{"formula": "SrPdSn2", "sg": "Cmcm, No. 63", "xc": "r2SCAN", "4d-projected local density of states at the Fermi level per eV per strontium atom": 0.34, "4d-projected local density of states at the Fermi level per eV per palladium atom": 0.23, "5s-projected local density of states at the Fermi level per eV per tin atom": 0.051, "5p-projected local density of states at the Fermi level per eV per tin atom": 0.40}
{"formula": "Ca2Zn3Ga", "sg": "Fmmm", "xc": "r2SCAN", "3d-projected local density of states at the Fermi level per eV per calcium atom": 0.55, "3d-projected local density of states at the Fermi level per eV per zinc atom": 0.008, "4s-projected local density of states at the Fermi level per eV per gallium atom": 0.024, "4p-projected local density of states at the Fermi level per eV per gallium atom": 0.81}
{"formula": "Ba8Al3", "sg": "P-1", "xc": "r2SCAN", "5d-projected local density of states at the Fermi level per eV per barium atom": 0.37, "3p-projected local density of states at the Fermi level per eV per aluminum atom": 0.34}
{"formula": "Hf2ZrTi3N6", "sg": "C2/m, No. 12", "xc": "r2SCAN", "5d-projected local density of states at the Fermi level per eV per hafnium atom": 0.32, "4d-projected local density of states at the Fermi level per eV per zirconium atom": 0.39, "3d-projected local density of states at the Fermi level per eV per titanium atom": 0.94, "2p-projected local density of states at the Fermi level per eV per nitrogen atom": 0.10}
{"formula": "niobium(IV) telluride (NbTe2)", "sg": "R3m, No. 160", "xc": "r²SCAN+rVV10", "4d-projected local density of states at the Fermi level per eV per niobium atom": 0.80, "5s-projected local density of states at the Fermi level per eV per tellurium atom": 0.009, "5p-projected local density of states at the Fermi level per eV per tellurium atom": 0.16}
{"formula": "Pt6CuSn", "sg": "P4/mmm, No. 123", "xc": "r2SCAN", "5d-projected local density of states at the Fermi level per eV per platinum atom": 0.99, "3d-projected local density of states at the Fermi level per eV per copper atom": 0.51, "5s-projected local density of states at the Fermi level per eV per tin atom": 0.25, "5p-projected local density of states at the Fermi level per eV per tin atom": 0.16}
{"formula": "LaNiAs2", "sg": "I-4m2, No. 119", "xc": "r2SCAN", "5d-projected local density of states at the Fermi level per eV per lanthanum atom": 0.37, "4f-projected local density of states at the Fermi level per eV per lanthanum atom": 0.082, "3d-projected local density of states at the Fermi level per eV per nickel atom": 0.46, "4s-projected local density of states at the Fermi level per eV per arsenic atom": 0.015, "4p-projected local density of states at the Fermi level per eV per arsenic atom": 0.31}
{"formula": "Mg5Zr7", "sg": "Cm", "xc": "r2SCAN", "4d-projected local density of states at the Fermi level per eV per zirconium atom": 0.91}
{"formula": "Y5Zn4Al", "sg": "P4/mmm, No. 123", "xc": "r2SCAN", "4d-projected local density of states at the Fermi level per eV per yttrium atom": 1.20, "3d-projected local density of states at the Fermi level per eV per zinc atom": 0.022, "3p-projected local density of states at the Fermi level per eV per aluminum atom": 0.24}
{"formula": "La4Cu2In5", "sg": "P2/m, No. 10", "xc": "r2SCAN", "5d-projected local density of states at the Fermi level per eV per lanthanum atom": 1.16, "4f-projected local density of states at the Fermi level per eV per lanthanum atom": 0.12, "3d-projected local density of states at the Fermi level per eV per copper atom": 0.081, "5s-projected local density of states at the Fermi level per eV per indium atom": 0.040, "5p-projected local density of states at the Fermi level per eV per indium atom": 0.53}
{"formula": "LaY2Cu2", "sg": "P4/mbm, No. 127", "xc": "r2SCAN", "5d-projected local density of states at the Fermi level per eV per lanthanum atom": 1.84, "4f-projected local density of states at the Fermi level per eV per lanthanum atom": 0.18, "4d-projected local density of states at the Fermi level per eV per yttrium atom": 1.36, "3d-projected local density of states at the Fermi level per eV per copper atom": 0.12}
{"formula": "TiMo2Al", "sg": "F-43m", "xc": "r2SCAN", "3d-projected local density of states at the Fermi level per eV per titanium atom": 1.85, "4d-projected local density of states at the Fermi level per eV per molybdenum atom": 0.77, "3p-projected local density of states at the Fermi level per eV per aluminum atom": 0.16}
{"formula": "CaIr2Al5", "sg": "Immm, No. 71", "xc": "r2SCAN", "3d-projected local density of states at the Fermi level per eV per calcium atom": 0.29, "5d-projected local density of states at the Fermi level per eV per iridium atom": 0.43, "3p-projected local density of states at the Fermi level per eV per aluminum atom": 0.34}
{"formula": "Pt6AgB3", "sg": "Cm, No. 8", "xc": "r2SCAN", "5d-projected local density of states at the Fermi level per eV per platinum atom": 0.28, "4d-projected local density of states at the Fermi level per eV per silver atom": 0.073, "2p-projected local density of states at the Fermi level per eV per boron atom": 0.22}
{"formula": "La4SnBi2Se", "sg": "P2/m, No. 10", "xc": "r²SCAN+rVV10", "5d-projected local density of states at the Fermi level per eV per lanthanum atom": 0.12, "4f-projected local density of states at the Fermi level per eV per lanthanum atom": 0.026, "5s-projected local density of states at the Fermi level per eV per tin atom": 0.001, "5p-projected local density of states at the Fermi level per eV per tin atom": 0.21, "6s-projected local density of states at the Fermi level per eV per bismuth atom": 0.00, "6p-projected local density of states at the Fermi level per eV per bismuth atom": 0.075}
{"formula": "Ca2NiRh4As3", "sg": "P-4m2", "xc": "r2SCAN", "3d-projected local density of states at the Fermi level per eV per calcium atom": 0.30, "3d-projected local density of states at the Fermi level per eV per nickel atom": 0.79, "4d-projected local density of states at the Fermi level per eV per rhodium atom": 0.50, "4s-projected local density of states at the Fermi level per eV per arsenic atom": 0.031, "4p-projected local density of states at the Fermi level per eV per arsenic atom": 0.42}
{"formula": "YMn6Ge6", "sg": "Immm, No. 71", "xc": "r2SCAN", "4d-projected local density of states at the Fermi level per eV per yttrium atom": 0.34, "3d-projected local density of states at the Fermi level per eV per manganese atom": 0.57, "4s-projected local density of states at the Fermi level per eV per germanium atom": 0.011, "4p-projected local density of states at the Fermi level per eV per germanium atom": 0.13}
{"formula": "Y6IrAg5", "sg": "Cmmm, No. 65", "xc": "r2SCAN", "4d-projected local density of states at the Fermi level per eV per yttrium atom": 0.81, "5d-projected local density of states at the Fermi level per eV per iridium atom": 0.28, "4d-projected local density of states at the Fermi level per eV per silver atom": 0.068}
{"formula": "Ir3Ga7", "sg": "Im-3m, No. 229", "xc": "r2SCAN", "5d-projected local density of states at the Fermi level per eV per iridium atom": 0.30, "4s-projected local density of states at the Fermi level per eV per gallium atom": 0.055, "4p-projected local density of states at the Fermi level per eV per gallium atom": 0.26}
{"formula": "ZrTiCS", "sg": "P-3m1, No. 164", "xc": "r2SCAN", "4d-projected local density of states at the Fermi level per eV per zirconium atom": 0.23, "3d-projected local density of states at the Fermi level per eV per titanium atom": 0.44, "2p-projected local density of states at the Fermi level per eV per carbon atom": 0.025, "3p-projected local density of states at the Fermi level per eV per sulfur atom": 0.030}
{"formula": "AgSeS", "sg": "R3m", "xc": "r2SCAN", "4d-projected local density of states at the Fermi level per eV per silver atom": 0.20, "4p-projected local density of states at the Fermi level per eV per selenium atom": 0.65, "3p-projected local density of states at the Fermi level per eV per sulfur atom": 0.48}
{"formula": "WNi2RhPt", "sg": "P21/m, No. 11", "xc": "r2SCAN", "5d-projected local density of states at the Fermi level per eV per tungsten atom": 0.61, "3d-projected local density of states at the Fermi level per eV per nickel atom": 0.54, "4d-projected local density of states at the Fermi level per eV per rhodium atom": 0.97, "5d-projected local density of states at the Fermi level per eV per platinum atom": 0.44}
{"formula": "Mg3Rh2Pd", "sg": "P4/mmm", "xc": "r2SCAN", "4d-projected local density of states at the Fermi level per eV per rhodium atom": 0.54, "4d-projected local density of states at the Fermi level per eV per palladium atom": 0.13}
{"formula": "La3Rh9P2", "sg": "P-3m1, No. 164", "xc": "r2SCAN", "5d-projected local density of states at the Fermi level per eV per lanthanum atom": 0.084, "4f-projected local density of states at the Fermi level per eV per lanthanum atom": 0.014, "4d-projected local density of states at the Fermi level per eV per rhodium atom": 0.82, "3p-projected local density of states at the Fermi level per eV per phosphorus atom": 0.062}